orthorhombic ZnMgSiO4 in Imma, no. 74 was studied in r²SCAN+U, scaled to measurement, where its energy of Mn²⁺'s emission from r2SCAN+U equals 1.67 eV.